{"formula": "Ta5Hf4Ni", "sg": "P4/mmm", "xc": "HSE06", "conventional cell volume (Z = 1) [Å³]": 191.2}
{"formula": "CdMnO2", "sg": "P3m1", "xc": "LDA", "remark": "not the ground state", "conventional cell volume (Z = 1) [Å³]": 55.05, "volume per atom [Å³]": 13.76}
{"formula": "K3AgCl4", "sg": "Pm-3m", "xc": "PBE", "conventional cell volume (Z = 1) [Å³]": 233.6}
{"formula": "InGaAsP", "sg": "R3m", "xc": "PBEsol", "conventional cell volume (hexagonal axes) [Å³]": 288.4, "number of atoms in the cell": 12, "volume per atom [Å³]": 24.04}
{"formula": "Zr2Ti3Ge4", "sg": "P21/c", "xc": "PET-OMat-S (machine-learned potential)", "conventional cell volume (Z = 2) [Å³]": 310.3, "volume per atom [Å³]": 17.24}
{"formula": "Ti5AlSn2", "sg": "I4/mcm", "xc": "r²SCAN", "conventional cell volume [Å³]": 578.6, "number of formula units Z": 4}
{"formula": "RuIrS4", "sg": "P21/c", "xc": "r²SCAN", "conventional cell volume [Å³]": 182.1, "number of atoms in the cell": 12}
{"formula": "Hg2As3P", "sg": "P2_1", "xc": "r²SCAN", "conventional cell volume [Å³]": 632.6, "number of formula units Z": 4, "volume per atom [Å³]": 26.36}
{"formula": "VB3", "sg": "R-3m", "xc": "PET-MAD-S 1.6 (machine-learned potential)", "conventional cell volume (hexagonal axes, Z = 6) [Å³]": 186.2}
{"formula": "RhPtCu4", "sg": "P4/mmm", "xc": "PBEsol", "conventional cell volume (Z = 1) [Å³]": 74.34}
{"formula": "NdCuSi", "sg": "P6_3/mmc", "xc": "PBEsol+U+D3(BJ)", "conventional cell volume (Z = 2) [Å³]": 112.6}
{"formula": "Fe3CoPt4Ag4", "sg": "Pmm2", "xc": "PET-OMat-S (machine-learned potential)", "conventional cell volume (Z = 1) [Å³]": 182.1}
{"formula": "CuNb2O6", "sg": "Pbcn", "xc": "r²SCAN+U", "conventional cell volume (36 atoms) [Å³]": 407.5}
{"formula": "Ni3Sn-type Mg3Cd", "xc": "r²SCAN", "conventional cell volume [Å³]": 170.8, "number of formula units Z": 2}
{"formula": "PuAsSe", "sg": "P4/nmm", "xc": "HSE06", "conventional cell volume [Å³]": 138.4, "number of formula units Z": 2}
{"formula": "titanium monoboride", "sg": "I4_1/amd", "xc": "HISS", "conventional cell volume [Å³]": 164.9, "number of atoms in the cell": 16}